Computed values

Task: estimate the r2SCAN shifted to the HSE06 gap result for LiSbSiO5 (space group C2/c).
Answer: long-wavelength refractive index 1.69, high-frequency relative permittivity 2.86, real refractive index (589 nm) 1.71, birefringence Δn at long wavelengths 0.016, birefringence (λ = 589 nm) 0.014 and Abbe value 58

Q: What does r2SCAN give for ZnNiSi (space group P4/nmm)?
A: The B0 is 129 GPa.

Q: What does r2SCAN give for Pd4Hf3Ge2Si2 (space group Immm)?
A: The electric field gradient Vzz at Pd is 2.03 ×10²¹ V/m², the EFG asymmetry parameter η at the Pd site is 0.93, the magnitude of CQ(Pd) is 32.4 MHz, the maximum palladium nuclear quadrupole resonance (NQR) frequency is 8.68 MHz, the electric field gradient Vzz at Ge is 8.62 ×10²¹ V/m² and the EFG asymmetry parameter η at the Ge site is 0.24.

Q: What does r2SCAN give for MnPu2Si2 (space group C2/m)?
A: The DOS(EF) is 0.78 per eV per atom.

Task: estimate the r2SCAN result for Pt3La (space group R-3m).
Answer: interband imaginary permittivity ε″ at 0.5 eV 83, interband imaginary permittivity ε″ at 0.75 eV 48, interband imaginary permittivity ε″ at 1 eV 31, interband imaginary permittivity ε″ at 1.25 eV 33, interband imaginary permittivity ε″ at 1.5 eV 34 and interband imaginary permittivity ε″ at 2 eV 25

Q: What does r2SCAN give for Rh5TiSc2B2 (space group P4/mbm)?
A: The equilibrium crystal shape (ECS) elongation is 1, the Wulff shape flatness is 1.11, the proportion of the equilibrium particle surface occupied by the dominant facet type is 38 %, the weighted surface energy of the Wulff shape is 2.28 J m-2, the 5 nm particle formation energy is -0.701 eV atom⁻¹ and the sphericity of the Wulff shape is 0.96.

Task: estimate the r2SCAN result for B2 cobalt monoaluminide (space group Pm-3m).
Answer: shear modulus G 137 GPa, Young's modulus 327 GPa, Poisson's ratio σ 0.19, theoretical density 6.27 g/cm3, bulk modulus of elasticity 177 GPa and elastic anisotropy index Aᵁ 0.17
In the lab, it shows a Young's modulus of 300 GPa (B2, 250 K), a density of 6.14 g/cm³ (B2, from lattice parameters) and a bulk modulus of 162 GPa (CsCl type).

Q: What does r2SCAN+rVV10 give for P63/mcm Nb5N6(10-12) on Fm-3m Au(110), fit 3?
A: The W_sep is 1.89 J m-2, the shortest film–substrate distance is 2.08 Å and the interfacial contact potential is -1.56 eV.

Task: estimate the r2SCAN+U+rVV10 result for Fe2NaRbBr8 (space group C2/m).
Answer: energy above the convex hull 34 meV per atom and theoretical density 3.47 g/cm3

Task: estimate the r2SCAN+rVV10 result for cubic CoAl (110)/cubic Ba2MgWO6 (110).
Answer: shortest film–substrate distance 1.91 Å and interfacial dipole energy 1.96 eV

Task: estimate the r2SCAN result for the (100) surface of Cs3Sb2(NO3)3F6 (space group C2/c) (ending in O over O and CsNF, from the bulk band edges).
Answer: valence band maximum below the vacuum level 6.44 eV

Q: What does r2SCAN+rVV10 give for GdTlSiS4 (space group P2_1)?
A: The per-atom electron population of the occupied Si(3p) states is 2.2, the per-atom electron population of the occupied S(3p) states is 4.6 and the centroid of the occupied S 3p PDOS (E_VBM = 0) is -1.94 eV.

Q: What does r2SCAN give for InCu4Sr2Ge3 (space group P-4m2)?
A: The interband imaginary permittivity ε″ at 3 eV is 8.6 and the interband imaginary permittivity ε″ at 5 eV is 7.0.

Task: estimate the PET-OMat-S (machine-learned potential) result for GeSi2 (space group P-3m1).
Answer: isotropic average of the lattice thermal conductivity tensor at 300 K 63.50 W/(m·K), phonon thermal conductivity κph in the plane normal to c at 300 K 70.03 W/(m·K), c-axis phonon thermal conductivity κph at T = 300 K 50.45 W/(m·K) and orientation-averaged phonon thermal conductivity at 300 K for isotopically pure material 73.00 W/(m·K)

Task: estimate the PET-OMat-S (machine-learned potential) result for WTiRb2N4 (space group I-4).
Answer: volume per atom 19.2 Å³ per atom

Task: estimate the HSE06 result for C10H12AgN5O3 (space group C2/c).
Answer: theoretical band gap Eg 3.97 eV

Task: estimate the r2SCAN result for GaZnCa (space group C2/m).
Answer: DOS(EF) 0.38 per eV per atom

Task: estimate the r2SCAN result for Mg5Pt2Bi2 (space group Cmce).
Answer: position of the reflectivity dip 620 nm and dip reflectivity R_dip 63 %

Task: estimate the vdW-DF3-opt2 result for W4ZrSc (space group F-43m) (-2.25% (111) biaxial strain).
Answer: volume per atom 17.8 Å³ per atom

Task: estimate the r2SCAN result for Pt3Ce (space group Pm-3m).
Answer: electric field gradient Vzz at Ce 0.00 ×10²¹ V/m²

Task: estimate the MS-B86bl result for Ga3SiCP2N (space group Pm).
Answer: volume per atom 15.2 Å³ per atom

Q: What does r2SCAN+rVV10 give for Zn3Mg7Cs10As10 (space group C222)?
A: The theoretical band gap Eg is 1.17 eV.

Q: What does r2SCAN give for BaSbF7 (space group P21/c)?
A: The energy above the convex hull is 67 meV per atom, the energy of cohesion is 4.26 eV atom⁻¹, the theoretical density is 4.69 g/cm3 and the SOC-corrected formation energy is -3.065 eV atom⁻¹.

Q: What does r2SCAN give for Fr2Zr(PO4)2 (space group P-3m1)?
A: The energy offset between the first and second valence bands is 0.00 eV.